Crystal, Space group, System, Functional, Remark, Result, observed
tetragonal Au4RuSc5, P4/mmm, -, SOGGA, doubtful: it includes the strain energy of another functional's geometry, E_f -0.74 eV atom⁻¹, -
orthorhombic C2NiTb, Amm2, -, r²SCAN, -, "bare plasma frequency ω_pl 3.22 eV; rms Fermi velocity ⟨v_F²⟩^(1/2) 4.14 ×10⁵ m/s; bulk resistivity × electron mean free path 20.7 ×10⁻¹⁶ Ω m²; ħω_p,min 2.00 eV; highest plasma frequency ω_p in any direction 4.55 eV; product of resistivity and electron mean free path along the most favourable axis 10.3 ×10⁻¹⁶ Ω m²", -
CaPt3Ga2, P6/mmm, -, r²SCAN, -, λ_dip (reflectance) 560 nm; reflectivity at the bottom of the spectral dip 62 %, -
rhombohedral CaCuNi2, R-3m, -, r²SCAN, -, mean Bader charge on calcium atoms 1.30 e; mean Bader charge on nickel atoms -0.50 e; mean Bader charge on copper atoms -0.30 e, -
bcc Co, -, -, PBEsol+DMFT, -, largest paramagnetic-state d-shell local moment at long times 1.180 μB; largest instantaneous d-electron local moment 1.725 μB; quasiparticle mass enhancement 3.829, -
(10-14)-oriented rhombohedral La3Mn2O14Sb3 surface, R-3m, "outermost layer half a layer of O, subsurface La2Sb2O6, from the bulk band edges", HSE06, -, surface electron affinity χ 3.78 eV, -
K2HfH6, P-62m, Ta on Hf's site, r2SCAN with HSE06 band edges, -, "zero-phonon line for hole capture in charge state 0 3.97 eV; Franck-Condon shift d_FC for capture of a hole by a center of charge 0 0.35 eV; ⟨ħω⟩ (h⁺ capture, initial q = 0) 138 meV; crossing-point barrier for nonradiative multiphonon hole capture by the center in charge state 0 9.43 eV; E_em (radiative h⁺ capture, initial charge 0) 3.62 eV; photoluminescence linewidth at 300 K for recombination of a valence-band hole with the defect in charge state 0 0.52 eV", -
orthorhombic ordered Cd0.25Zn0.75Se0.75Te0.25, Pmm2, -1.2% axial strain in the [010] direction, r²SCAN, -, min. optical phonon freq. at Γ (imag. as negative) 44.84 1/cm, -
rock-salt InAs, Fm-3m, -, r²SCAN, -, phonon cutoff frequency 172 1/cm; phonon band center 100 1/cm; Debye characteristic temperature from the first moment of the phonon spectrum 192 K; largest gap in the vibrational density of states (VDOS) 0 1/cm; vibrational energy at 0 K 18.6 meV per atom; c_v at 298 K 0.257 J/(g K), "InAs (sphalerite, F-43m): Debye temperature 249 K (0 K)"
monoclinic Rh2TaTe6, C2/m, -, r2SCAN+rVV10, -, occupation n_5p per Te atom 4.1; mean energy of the filled tellurium 5p states measured from the Fermi level -3.49 eV, -
tetragonal Al9Ni2Sr, I4_1/amd, -, r²SCAN, -, ε′(633 nm) -9.8; imaginary part of the dielectric function at 633 nm 28, -
orthorhombic AlInS3, Cmc2_1, free carriers (electrons), HSE06 + spin-orbit coupling, -, thermopower at 300 K for a doping level of 1e+18 cm⁻³ -356 uV/K; thermopower at 300 K for a doping level of 1e+19 cm⁻³ -171 uV/K; thermopower at 300 K for a doping level of 1e+20 cm⁻³ -57 uV/K; thermopower at 300 K for a doping level of 1e+21 cm⁻³ -57 uV/K, -